First-principles data

Pd3Si (space group I-4), Ag substituting for Pd (14-fold site), 4.17% Ag by PBEsol → N(E) within ~0.4 eV of E_F 0.420 states/eV per atom
B2 TaRu by r2SCAN → Ru-site μ_spin magnitude (incl. SOC) 0.50 μB, total spin magnetization with SOC 0.53 μB per formula unit
C₁₉H₁₁Cl₂MnN₃ (space group P-1) by r2SCAN+rVV10 → hole mass m_h at 11 degrees from [101] 27 m0
SnTcBr₆ (space group C2/m) by r2SCAN+rVV10 → Tc-site μ_spin magnitude (incl. SOC) 2.08 μB
PbCu₃V₂O₈Cl₂ (space group Ibam) by r2SCAN and HSE06 → highest polar LO phonon frequency 931 cm^-1
HgZnF5 (space group C2/c) by r2SCAN → plasma frequency 2.06 eV, Fermi-surface rms average of v_F 2.57 ×10⁵ m/s, resistivity–mean free path product (ρλ) 32.5 ×10⁻¹⁶ Ω m², ħω_p,min 1.05 eV, largest principal value of ω_p 3.17 eV, resistivity–mean free path product along the best axis 15.0 ×10⁻¹⁶ Ω m²
Sr₂MgP₂ (space group Cmc2₁) by r2SCAN+rVV10 → density of states effective mass for electrons 0.51 m0, N_C (300 K) 9.1e+18 cm⁻³, energy distance from the lowest conduction band to the next 0.78 eV, hole effective mass m_h* 0.99 m0, DOS effective mass m*_DOS (holes) 1.0 m0, effective density of states for holes at T = 300 K 2.6e+19 cm⁻³
Co₂HfGe (space group Fm-3m) by r2SCAN → net magnetic moment μ 0.50 Bohr magnetons per atom